First-principles data

Task: estimate the r2SCAN+rVV10 result for Rb$_2$AgBiCl$_6$ (I4/m, tetragonal).
Answer: in-plane electron effective mass m*$_{ab}$ 0.59 m_e and electron effective mass along c 0.49 m_e

Task: estimate the r2SCAN result for CuP$_3$O$_9$ (Cc, monoclinic).
Answer: elastic modulus c$_{11}$ 139 GPa, elastic modulus c$_{12}$ 49.9 GPa, elastic modulus c$_{13}$ 24.9 GPa, elastic modulus c$_{22}$ 159 GPa, elastic modulus c$_{23}$ 47.0 GPa and elastic modulus c$_{33}$ 108 GPa

Q: What does PBEsol give for BaCa$_3$Mg$_4$P$_4$H$_4$ (I4mm, tetragonal)?
A: The elastic stiffness c33 is 47.91 GPa, the elastic stiffness c44 is 28.00 GPa, the ν$_H$ is 0.233, the longitudinal sound velocity v$_l$ (polycrystalline) is 5.495 km s⁻¹, the shear sound speed (polycrystalline) is 3.243 km s⁻¹ and the Debye temperature from elastic constants is 408.2 K.

Q: What does r2SCAN+rVV10 give for SrSnSe$_3$ (P2$_1$/c, monoclinic)?
A: The ⟨q$_{Bader}$⟩(Sr) is 1.56 e, the ⟨q$_{Bader}$⟩(Sn) is 1.32 e and the ⟨q$_{Bader}$⟩(Se) is -0.96 e.

Q: What does HISS give for Cs4Cu3Ag (Pmm2)?
A: The theoretical E$_g$ is 0.00 eV.

Q: What does r2SCAN+rVV10 give for EuPd$_2$Bi$_2$ (P4/nmm, tetragonal)?
A: The Eu 5d PDOS at E$_F$ (states/eV/Eu atom) is 0.41, the Eu 4f PDOS at E$_F$ (states/eV/Eu atom) is 0.61, the Pd 4d PDOS at E$_F$ (states/eV/Pd atom) is 0.26, the Bi 6s PDOS at E$_F$ (states/eV/Bi atom) is 0.048 and the Bi 6p PDOS at E$_F$ (states/eV/Bi atom) is 0.44.

Task: estimate the r2SCAN result for Zr$_2$Ni$_3$ (Fdd2, orthorhombic).
Answer: Zr 4d electron count per atom (filled states) 3.2, zirconium 4d band centre (filled states only, Fermi level at zero) -2.45 eV, Ni 3d electron count per atom (filled states) 8.8 and nickel 3d band centre (filled states only, Fermi level at zero) -2.29 eV

Q: What does HSE06 give for NiAs-type ScTe (-1.5% uniaxial strain along [11-20])?
A: The lowest ω$_{opt}$(Γ) (< 0 if imaginary) is 122.1 cm⁻¹.

Task: estimate the SCAN result for Mg$_4$Pt$_2$Ag (R-3m, rhombohedral) (-2.4% biaxial strain in the (0001) plane, other dimensions held).
Answer: electronic DOS in a window of about ±0.2 eV centered on the Fermi energy 0.341 states/eV per atom

Q: What does r2SCAN+rVV10 and r2SCAN give for CH3LiO3 (Pna21)?
A: The elastic modulus c$_{11}$ is 50.0 GPa, the elastic modulus c$_{12}$ is 13.1 GPa, the elastic modulus c$_{13}$ is 34.4 GPa, the elastic modulus c$_{22}$ is 25.1 GPa, the elastic modulus c$_{23}$ is 12.6 GPa and the elastic modulus c$_{33}$ is 52.8 GPa.

Task: estimate the r2SCAN+rVV10, harmonic result for Ag$_3$Te$_2$ (P-42$_1$m, tetragonal).
Answer: RMS displacement of Ag along one axis at 298 K (r2SCAN+rVV10) 0.1437 Å

Task: estimate the r2SCAN result for PbSnTeO$_6$ (P-31c, trigonal).
Answer: valence-band hole effective mass within the ab plane 0.90 m_e and hole mass parallel to the c-axis 0.53 m_e

Task: estimate the r2SCAN result for Li$_2$Sc$_2$PdPtAl$_2$ (P-4m2, tetragonal).
Answer: Re(ε) at 633 nm 21 and ε$_2$ at 633 nm 15

Task: estimate the r2SCAN shifted to the HSE06 gap result for Na$_4$In$_3$GaO$_8$ (R-3m, rhombohedral).
Answer: refractive index for 589 nm light polarised normal to the c axis 1.91 and real part of the refractive index for E ∥ c at 589 nm 1.82

Q: What does HSE06 give for Ca$_2$LuSbO$_6$ (R-3, rhombohedral)?
A: The theoretical E$_g$ (direct) is 5.85 eV, the theoretical SOC-corrected band gap is 5.58 eV and the theoretical min. direct gap (incl. SOC) is 5.84 eV.

Q: What does PET-MAD-S 1.6 (machine-learned potential) give for Sn$_7$Ge$_5$Pb$_2$ (Cm, monoclinic)?
A: The ΔH$_f$ is 0.08 eV per atom.

Task: estimate the PET-MAD-S 1.6 (machine-learned potential) result for Ca3Ag2Ga (P4/mmm) (-1% biaxial strain in the (100) plane).
Answer: mean atomic volume 24.5 Å^3/atom

Task: estimate the r2SCAN with HSE06 band edges result for a copper vacancy (V$_{Cu}$) in SrCuTeF (P4/nmm, tetragonal) (in the growth that favours it most).
Answer: formation energy ΔE$_f$ with the Fermi level at the center of the bandgap -0.72 eV

Q: What does AM05 give for Sr$_3$CaMg$_2$Se$_6$ (C2, monoclinic)?
A: The ΔH$_f$ is -1.69 eV per atom.

Task: estimate the r2SCAN result for Zr$_2$AgGe$_2$ (P4/mbm, tetragonal).
Answer: lightness in the CIE L*a*b* color space 74, a* coordinate in CIELAB color space 0.00, colour coordinate b* 0.00 and C*$_{ab}$ 0.00

Q: What does r2SCAN+rVV10 give for K$_4$H$_2$S (I4$_1$/amd, tetragonal)?
A: The magnitude of C$_Q$(H) is 0.0035 MHz, the highest ν$_{NQR}$(H) is 0.0031 MHz, the electric field gradient V$_{zz}$ at S is -0.21 ×10²¹ V/m², the asymmetry parameter of the electric field gradient at S is 0.00, the magnitude of C$_Q$(S) is 0.345 MHz and the highest ν$_{NQR}$(S) is 0.172 MHz.

Q: What does HSEsol give for YGaAl$_2$ (P4/mmm, tetragonal)?
A: The mean atomic volume is 18.6 Å^3/atom.

Q: What does r2SCAN+rVV10 give for CaY6Se8 (Fm-3m)?
A: The imaginary dielectric function ε$_2$ (interband only) at 0.5 eV is 1.6, the imaginary dielectric function ε$_2$ (interband only) at 0.75 eV is 0.71, the imaginary dielectric function ε$_2$ (interband only) at 1 eV is 1.7, the imaginary dielectric function ε$_2$ (interband only) at 1.25 eV is 5.0, the imaginary dielectric function ε$_2$ (interband only) at 1.5 eV is 2.0 and the imaginary dielectric function ε$_2$ (interband only) at 2 eV is 1.1.

Q: What does r2SCAN give for Sc4Ti2In3N3 (C2/c)?
A: The density of states at the Fermi energy is 0.40 per eV per atom.

Task: estimate the r2SCAN result for Au$_2$Si$_3$Bi (P-1, triclinic).
Answer: mass per unit volume 8.85 g cm⁻³, energy relative to the most stable decomposition products 58 meV atom⁻¹, energy of cohesion 3.81 eV per atom and density of states at the Fermi level 0.17 per eV per atom

Task: estimate the r2SCAN result for YRu2Ge2 (I4/mmm).
Answer: density of states at the Fermi energy 0.44 per eV per atom

Task: estimate the r2SCAN result for Ag5Au2Sn (Pbam).
Answer: small-sphere absorption in water over the 400–700 nm range 21 μm²/μm³ and small-sphere absorption in water over the 700–1350 nm range 2.4 μm²/μm³

Task: estimate the r2SCAN result for Zr4In3Al (P4/mmm).
Answer: G-modulus 55.1 GPa, E 140 GPa, Poisson ratio 0.27, mass per unit volume 7.19 g cm⁻³, bulk modulus −V(∂P/∂V) 103 GPa and Ranganathan–Ostoja-Starzewski anisotropy index 0.83

Task: estimate the r2SCAN result for PdPtCuAg (R3m).
Answer: asymmetry parameter of the electric field gradient at Pd 0.00, electric field gradient V$_{zz}$ at Cu -2.48 ×10²¹ V/m² and asymmetry parameter of the electric field gradient at Cu 0.00

Q: What does HSE06 give for TlCaVS$_4$ (P2$_1$/m, monoclinic)?
A: The theoretical E$_g$ is 2.28 eV.

Task: estimate the LDA result for HRhTe2 (Pmn21).
Answer: ΔH$_f$ -0.16 eV per atom

Q: What does HSE06 give for CoFeV$_4$O$_{12}$ (P1, triclinic)?
A: The theoretical E$_g$ (direct) is 1.85 eV.